According to PBEsol+D3(BJ), CuSn [P2/m] has a volume of the conventional unit cell of 106.4 Å³, a number of formula units Z of 3 and a volume per atom of 17.74 Å³.

According to r²SCAN+rVV10, TiGeMoS4 [P1] has a volume of the conventional unit cell (63 atoms) of 1202 Å³.

According to r²SCAN+rVV10, ordered In0.25Ga0.75BO3 [C2/c] has a volume of the conventional unit cell of 743.2 Å³ and a number of atoms in the cell of 80.

At the BLYP level, MgZrCu4 [F-43m] shows a volume of the conventional unit cell (Z = 4) of 361.5 Å³ and a volume per atom of 15.06 Å³.

At the r²SCAN+rVV10 level, LiRaPt2Al2 [P-3m1] shows a volume of the conventional unit cell of 126.9 Å³ and a number of atoms in the cell of 6.

At the r²SCAN level, Na2PO3F [P212121] shows a volume of the conventional unit cell (56 atoms) of 702.2 Å³.

At the PBEsol level, HfWSi4 [P2/c] shows a volume of the conventional unit cell of 174.0 Å³, a number of atoms in the cell of 12 and a volume per atom of 14.50 Å³.

At the optB86b-vdW level, spinel cadmium iron oxide [Fd-3m] shows a volume of the conventional unit cell of 660.2 Å³, a number of formula units Z of 8 and a volume per atom of 11.79 Å³.

At the r²SCAN+rVV10 level, AgBaTeF [P4/nmm] shows a volume of the conventional unit cell of 195.8 Å³, a number of atoms in the cell of 8 and a volume per atom of 24.47 Å³.

At the EAM (force field) level, W3Mo4 [Fmm2] shows a volume of the conventional unit cell of 441.8 Å³ and a number of atoms in the cell of 28.

At the PET-OMAD-S (machine-learned potential) level, Cs2MgCl4 [I4/mmm] shows a volume of the conventional unit cell of 425.4 Å³, a number of atoms in the cell of 14 and a volume per atom of 30.39 Å³.

At the PBE level, LuInGa2 [P4/mmm] shows a volume of the conventional unit cell of 82.88 Å³, a number of atoms in the cell of 4 and a volume per atom of 20.72 Å³.

According to r²SCAN, Pt3CuZn4 [I4/mmm] has a volume of the conventional unit cell (Z = 2) of 221.1 Å³ and a volume per atom of 13.82 Å³.

According to r²SCAN+U, NaCrTiO4 [Imma] has a volume of the conventional unit cell (28 atoms) of 317.2 Å³.

According to r²SCAN-L, AgBiSiSe4 [I-4] has a volume of the conventional unit cell (14 atoms) of 390.6 Å³.

According to HSE06, CGSe [Pmc21] has a volume of the conventional unit cell (8 atoms) of 177.3 Å³ and a volume per atom of 22.16 Å³.